compound; symmetry; case; theory; result
CdH₆Rh; R3̄; -; vdW-DF-C09; density of states N(E) averaged over approximately EF ± 0.2 eV 0.106 states/eV per atom
Co₂TaY₂; Immm; +3% biaxial strain in the (001) plane, other dimensions held; PBEsol; "density of states N(E) averaged over approximately EF ± 0.2 eV 0.946 states/eV per atom; strain energy 28.40 meV per atom; mean in-plane normal stress in the tension-positive convention 7.637 GPa"
CaIrMnSi₂; I4̄m2; -; r2SCAN+rVV10; "density of states N(E) averaged over approximately EF ± 0.2 eV 0.275 states/eV per atom; spin polarization near the Fermi level 10.37 %; max. atomic spin moment ms 3.012 Bohr magnetons"
TaRhCoZn; F-43m; -; BLYP; "density of states N(E) averaged over approximately EF ± 0.2 eV 0.877 states/eV per atom; Fermi velocity averaged over the Fermi surface 2.533 10⁵ m/s; spin polarization near the Fermi level 6.03 %; max. atomic spin moment ms 0.130 Bohr magnetons"
As₄Hf₅; I4/m; -; BEEF-vdW; density of states N(E) averaged over approximately EF ± 0.2 eV 0.577 states/eV per atom
Pt4Zn3Ga; I4/mmm; -; r²SCAN; density of states N(E) averaged over approximately EF ± 0.2 eV 0.195 states/eV per atom
AuCa₄Ga; P4/mmm; on the lattice of Sr4AuGa; PBEsol; "density of states N(E) averaged over approximately EF ± 0.2 eV 0.757 states/eV per atom; orientationally averaged unscreened plasma frequency 3.644 eV; intraband plasma energy for polarisation parallel to the basal plane 3.847 eV; intraband plasma frequency ωp (E ∥ c) 3.199 eV; ⟨ρλ⟩ (orientational average) 21.39 10⁻¹⁶ Ω m²; ρλ perpendicular to the c-axis 18.89 10⁻¹⁶ Ω m²"
Ga₂MgTe₄; I422; at 6 GPa; LDA; density of states N(E) averaged over approximately EF ± 0.2 eV 0.107 states/eV per atom
AgCo₂Si₂; P4/mbm; on the lattice of Co2CuSi2; HSE06; density of states N(E) averaged over approximately EF ± 0.2 eV 0.196 states/eV per atom
Lu₃O; R3̄c; on the lattice of Y3O; vdW-DF2; density of states N(E) averaged over approximately EF ± 0.2 eV 1.033 states/eV per atom
Cd₃Pt; P4/mmm; -; WC; density of states N(E) averaged over approximately EF ± 0.2 eV 0.331 states/eV per atom
(001) As₂HfNi surface; Pnma; 13.0 Å film; optB88-vdW; density of states N(E) averaged over approximately EF ± 0.2 eV 0.598 states/eV per atom